{"formula": "tin diselenide", "sg": "I-42d, tetragonal", "xc": "r2SCAN+rVV10", "cell volume V (Z = 4) [Å³]": 365.6}
{"formula": "Ba4SiI4", "sg": "C2/m, monoclinic", "xc": "r2SCAN+rVV10", "conventional cell volume (Z = 2) [Å³]": 841.0, "volume per atom [Å³]": 46.72}
{"formula": "Ti4IrNiAl6", "sg": "Imm2", "xc": "HISS", "cell volume V [Å³]": 354.3, "number of formula units Z": 2}
{"formula": "ScNa2AsSe2S2", "sg": "P2/m, monoclinic", "xc": "HSE06", "unit cell volume [Å³]": 172.6, "number of atoms in the cell": 8}
{"formula": "AlGa2P3", "sg": "P3m1, trigonal", "xc": "GFN1-xTB (tight binding)", "volume of the unit cell (12 atoms) [Å³]": 265.4}
{"formula": "Ni3CoPdPt", "sg": "R3m, rhombohedral", "xc": "PET-OMat-S (machine-learned potential)", "unit cell volume (hexagonal axes, Z = 3) [Å³]": 224.2}
{"formula": "Ge3Sb4", "sg": "P31c", "xc": "r2SCAN", "unit cell volume [Å³]": 883.4, "number of formula units Z": 4}
{"formula": "CaSb2S3O", "sg": "Cm, monoclinic", "xc": "SevenNet-l3i5 (machine-learned potential)", "unit-cell volume [Å³]": 354.0, "number of atoms in the cell": 14}